First-principles data

Cu5Ag2 (C2/m, #12) / r2SCAN / free-carrier plasma energy without interband screening 8.27 eV / smallest eigenvalue of the unscreened plasma frequency tensor 8.05 eV / plasmonic quality factor −ε1/ε2 at 633 nm 1.8 / solar absorptance αs (opaque) 18 % / visible light transmission (VLT) through a 10 nm film 43 % / hyperbolic bandwidth 0.00 eV
La2Cu4AuGe3 (P-4m2, #115) / r2SCAN / free-carrier plasma energy without interband screening 4.24 eV / smallest eigenvalue of the unscreened plasma frequency tensor 3.26 eV / lowest plasmon energy 13.36 eV / plasmonic quality factor −ε1/ε2 at 633 nm 0.17 / solar absorptance αs (opaque) 42 % / visible light transmission (VLT) through a 10 nm film 30 %
Mg2ZnIn (P4/mmm, #123) / r2SCAN / free-carrier plasma energy without interband screening 9.09 eV / lowest plasmon energy 11.61 eV / plasmonic quality factor −ε1/ε2 at 633 nm 0.65 / solar absorptance αs (opaque) 16 % / visible light transmission (VLT) through a 10 nm film 12 % / hyperbolic bandwidth 0.00 eV
WRhPt2 (Pmmn, #59) / r2SCAN / free-carrier plasma energy without interband screening 3.54 eV / smallest eigenvalue of the unscreened plasma frequency tensor 2.30 eV / solar absorptance αs (opaque) 37 % / visible light transmission (VLT) through a 10 nm film 8 % / hyperbolic bandwidth 0.00 eV / average interband ε₂ between 800 and 2500 nm 47
La2Rh4PtAs3 (P-4m2, #115) / r2SCAN / free-carrier plasma energy without interband screening 3.40 eV / smallest eigenvalue of the unscreened plasma frequency tensor 2.62 eV / lowest plasmon energy 14.14 eV / solar absorptance αs (opaque) 45 % / visible light transmission (VLT) through a 10 nm film 27 % / hyperbolic bandwidth 0.00 eV
Sr2PdZn2 (C2/m, #12) / r2SCAN / free-carrier plasma energy without interband screening 3.42 eV / smallest eigenvalue of the unscreened plasma frequency tensor 2.85 eV / lowest plasmon energy 10.39 eV / plasmonic quality factor −ε1/ε2 at 633 nm 0.69 / solar absorptance αs (opaque) 35 % / visible light transmission (VLT) through a 10 nm film 37 %
ScPdSn (P-62c, #190) / r2SCAN / free-carrier plasma energy without interband screening 1.99 eV / smallest eigenvalue of the unscreened plasma frequency tensor 1.26 eV / lowest plasmon energy 13.79 eV / solar absorptance αs (opaque) 45 % / visible light transmission (VLT) through a 10 nm film 20 % / hyperbolic bandwidth 0.00 eV
Nb5ZnSb2 (I4/mcm, #140) / r2SCAN / free-carrier plasma energy without interband screening 2.62 eV / smallest eigenvalue of the unscreened plasma frequency tensor 2.40 eV / lowest plasmon energy 19.29 eV / plasmonic quality factor −ε1/ε2 at 633 nm 0.08 / solar absorptance αs (opaque) 41 % / visible light transmission (VLT) through a 10 nm film 21 %